| Compound | Theory | Stark shift of the gap [meV] | Gate voltage [V] | Capacitance-equivalent thickness [nm] |
|---|---|---|---|---|
| H/Si₆/methyl film carrying 1.2×10¹³ electrons/cm² | VASP (PBE, rigid bands) | -105 | 1.74 | 1.86 |